First-principles data

[PET-OMat-S (machine-learned potential)] hexagonal zirconium monophosphide: unit cell volume (8 atoms) = 149.7 Å³
[PET-OMAD-S (machine-learned potential)] SnSiGe3 (C2/m, monoclinic): unit cell volume = 484.6 Å³, number of atoms in the cell = 20
[DFT-r2SCAN] Zn3HgSn8 (Pm-3m, cubic): unit cell volume = 311.1 Å³, number of formula units Z = 1
[DFT-PBEsol] BaMg2SeS2 (Immm, orthorhombic): unit cell volume = 282.5 Å³, number of formula units Z = 2, volume per atom = 23.54 Å³
[DFT-PBEsol] PdAgCuO4 (Imma, orthorhombic): unit cell volume (Z = 4) = 329.1 Å³
[DFT-r2SCAN] NpNi4As2 (P4_2/mnm, tetragonal): unit cell volume = 198.2 Å³, number of atoms in the cell = 14, volume per atom = 14.16 Å³
[DFT-PBEsol] BaZrP2 (R-3m, rhombohedral): unit cell volume (hexagonal axes, 12 atoms) = 286.2 Å³
[r²SCAN+D3(BJ)-ATM] BaSbS2F (P21/c): unit cell volume = 511.5 Å³, number of atoms in the cell = 20, volume per atom = 25.58 Å³